Simulation summary

r2SCAN+U+rVV10 shifted to the HSE06 gap gives CaMnSnBr6 (#163) a refractive index at long wavelengths of 2.07, an electronic permittivity of 4.29, a refractive index at 589 nm of 2.17, a birefringence at long wavelengths of 0.016, a birefringence at 589 nm of 0.016 and a Abbe number of 14.
HSE06+SOC gives mobile holes (h⁺) in CaZnGe (#194) a highest power factor over relaxation time (300 K) of 2.4 ×10¹⁰ W/(m K² s), a highest power factor over relaxation time (600 K) of 7.8 ×10¹⁰ W/(m K² s) and a highest power factor over relaxation time (900 K) of 14 ×10¹⁰ W/(m K² s).
DFT-r2SCAN predicts that Ba2Pd6ZnBi (#12) has a resistivity times mean free path along worst axis of 52.4 ×10⁻¹⁶ Ω m².
DFT-r2SCAN predicts that ordered Zn4As2.5P0.5 (#216) has a states at the Fermi level per eV per atom of its element (Zn 3d) of 0.024, a states at the Fermi level per eV per atom of its element (As 4s) of 0.005, a states at the Fermi level per eV per atom of its element (As 4p) of 0.82 and a states at the Fermi level per eV per atom of its element (P 3p) of 0.16.
r2SCAN+rVV10 predicts that TaN(10-11) [P-62m]/orthorhombic TiSi(110), fit 2 has a work of separation of 2.81 J/m², a shortest distance across of 1.82 Å and a contact potential of -0.0273 eV.
DFT-r2SCAN predicts that Au2GeBi (#166) has a states at the Fermi level per eV per atom of its element (Au 5d) of 0.10, a states at the Fermi level per eV per atom of its element (Ge 4s) of 0.048, a states at the Fermi level per eV per atom of its element (Ge 4p) of 0.59, a states at the Fermi level per eV per atom of its element (Bi 6s) of 0.016 and a states at the Fermi level per eV per atom of its element (Bi 6p) of 0.58.
r2SCAN+SOC predicts that mobile holes (h⁺) in Wadsley–Roth Nb9O21(PO4) (#82) has a Seebeck coefficient at 600 K (doping 1e+18 per cm³) of 721 μV/K, a Seebeck coefficient at 600 K (doping 1e+19 per cm³) of 523 μV/K, a Seebeck coefficient at 600 K (doping 1e+20 per cm³) of 325 μV/K and a Seebeck coefficient at 600 K (doping 1e+21 per cm³) of 134 μV/K.
rVV10 predicts that ZrSe2Br2 (C2/m) has a calculated band gap of 0.92 eV.
r2SCAN+SOC predicts that electrons in gamma-MoC (P-6m2) (remark: The undoped crystal's own electrons and holes change the coefficient by 10 μV/K or more up to 10²¹ per cm³ at 300 K, up to 10²¹ at 600 K and up to 10²¹ at 900 K, and the second set's often at heavier doping and lower temperature too. Those values, of which some even have their sign reversed, hang on the overlap, and on giving electrons and holes the same relaxation time. r2SCAN can close a real gap. HSE06 gives these bands no gap) has a Seebeck coefficient at 300 K (doping 1e+18 per cm³) of 6 μV/K, a Seebeck coefficient at 300 K (doping 1e+19 per cm³) of 6 μV/K, a Seebeck coefficient at 300 K (doping 1e+20 per cm³) of 6 μV/K and a Seebeck coefficient at 300 K (doping 1e+21 per cm³) of 5 μV/K.
r2SCAN+rVV10 predicts that Ag2CrTe4 (Imma) has a largest spin moment within a sphere of 2.99 μB and a best other order less best altermagnet of -44 meV per magnetic atom.
r2SCAN+U gives LaCrTeO6 (0001) (#163) (top layer half a layer of La, then 3 O) a moment within spheres of topmost atoms (Cr) of 2.38 μB.
DFT-r2SCAN predicts that Y3Mg2Os (001) (#123) has a surface energy of 0.76 J/m².